Computed values

## monoclinic Cr₃Se₄
r2SCAN results
largest atomic moment: 3.39 μB
magnetisation: 0.83 T
size of the spin polarisation at Fermi level: 100 %
lead of parallel spins over the best other order: 22 meV per magnetic atom
experiment: ordered moment = 4 μB (for Cr, 4.2 K, Cr I site)

## SrCuCrF₆ in P2₁, #4
r2SCAN+U results
remark: the magnetic order is undecided
largest atomic moment: 2.38 μB
magnetisation: 0.00 T
lead of parallel spins over the best other order: 0.0 meV per magnetic atom

## InNbO2F in P4/mmm
r2SCAN results
largest atomic moment: 0.50 μB
magnetisation: 0.00 T
size of the spin polarisation at Fermi level: 0.00 %
lead of parallel spins over the best other order: -23 meV per magnetic atom

## NiMoO₃ in P-1, #2
r2SCAN+U results
remark: the magnetic order is undecided
largest atomic moment: 1.66 μB
magnetisation: 0.00 T

## Gd2PdSb4 in P-4m2
r2SCAN results
largest atomic moment: 7.11 μB
magnetisation: 0.00 T
size of the spin polarisation at Fermi level: 0.00 %
lead of parallel spins over the best other order: -14 meV per magnetic atom

## ScVAsSe2 in P2/m
r2SCAN+rVV10 results
remark: the magnetic order is undecided
largest atomic moment: 2.38 μB
magnetisation: 0.04 T
size of the spin polarisation at Fermi level: 6 %
lead of parallel spins over the best other order: -93 meV per magnetic atom

## MnPt₅ in Cmmm, #65
r2SCAN results
largest atomic moment: 4.09 μB
magnetisation: 0.67 T
size of the spin polarisation at Fermi level: 23 %
lead of parallel spins over the best other order: 4.6 meV per magnetic atom

## Mn₃Al₂B₂ in Cmmm, #65
revTPSS results
largest atomic moment: 1.77 μB
magnetisation: 0.17 T
size of the spin polarisation at Fermi level: 37 %
lead of parallel spins over the best other order: 21 meV per magnetic atom

## CuNbO₄ in I4₁md, #109
r2SCAN results
largest atomic moment: 0.96 μB
magnetisation: 0.00 T
lead of parallel spins over the best other order: -63 meV per magnetic atom

## Nb₈V₂Tc₄O₇ in P4/mmm, #123
r2SCAN results
largest atomic moment: 0.76 μB
magnetisation: 0.00 T
size of the spin polarisation at Fermi level: 0.00 %
lead of parallel spins over the best other order: -62 meV per magnetic atom

## WOI₂ in Pm, #6
r2SCAN+rVV10 results
largest atomic moment: 0.39 μB
magnetisation: 0.00 T
lead of parallel spins over the best other order: -3 meV per magnetic atom

## BaLa₄Dy₄Ru₆ in P4/mmm, #123
r2SCAN results
remark: 4f moments left out; the magnetic order is undecided
largest atomic moment: 0.20 μB
magnetisation: 0.00 T
size of the spin polarisation at Fermi level: 0.00 %
lead of parallel spins over the best other order: 0.0 meV per magnetic atom

## Tm₃Al₄ in Immm, #71
r2SCAN results
remark: 4f moments left out; the magnetic order is undecided
largest atomic moment: 0.17 μB
magnetisation: 0.07 T
size of the spin polarisation at Fermi level: 22 %
lead of parallel spins over the best other order: 3 meV per magnetic atom

## HoNiPb₅ in Pm, #6
r2SCAN results
remark: 4f moments left out; the magnetic order is undecided
largest atomic moment: 0.06 μB
magnetisation: 0.00 T
size of the spin polarisation at Fermi level: 4 %
lead of parallel spins over the best other order: 0.0 meV per magnetic atom

## Y₃ScSi₃ in Pmc2₁, #26
r2SCAN results
remark: the magnetic order is undecided
largest atomic moment: 0.30 μB
magnetisation: 0.10 T
size of the spin polarisation at Fermi level: 29 %

## HfTaCo₂ in Fm-3m, #225
r2SCAN results
largest atomic moment: 1.53 μB
magnetisation: 0.56 T
size of the spin polarisation at Fermi level: 76 %
lead of parallel spins over the best other order: 17 meV per magnetic atom

## NiVO₄ in C2/m, #12
r2SCAN+U results
remark: the magnetic order is undecided
largest atomic moment: 1.06 μB
magnetisation: 0.17 T
size of the spin polarisation at Fermi level: 100 %
lead of parallel spins over the best other order: 2 meV per magnetic atom

## FeTiSnO₆ in P2₁, #4
r2SCAN+U+rVV10 results
largest atomic moment: 3.87 μB
magnetisation: 0.06 T
lead of parallel spins over the best other order: -124 meV per magnetic atom

## VO₂·H₂O in C2/c, #15
r2SCAN+U results
largest atomic moment: 1.50 μB
magnetisation: 0.00 T
lead of parallel spins over the best other order: -2 meV per magnetic atom

## Mn3In3TiSbO12 in R3
r2SCAN+U results
largest atomic moment: 4.19 μB
magnetisation: 0.00 T
lead of parallel spins over the best other order: -14.1 meV per magnetic atom

## CrWN2 in Cmcm
r2SCAN results
largest atomic moment: 2.82 μB
magnetisation: 0.00 T
lead of parallel spins over the best other order: -339 meV per magnetic atom

## Ag₄MnO₃S in P1, #1
r2SCAN+rVV10 results
largest atomic moment: 4.23 μB
magnetisation: 0.00 T
size of the spin polarisation at Fermi level: 0.00 %
lead of parallel spins over the best other order: -32 meV per magnetic atom

## Tl2NiMnO6 in R3
r2SCAN+U results
largest atomic moment: 2.77 μB
magnetisation: 0.52 T
lead of parallel spins over the best other order: 16 meV per magnetic atom

## ZnNiPdO₄ in P2/m, #10
r2SCAN+U results
largest atomic moment: 1.70 μB
magnetisation: 0.00 T
lead of parallel spins over the best other order: -8.6 meV per magnetic atom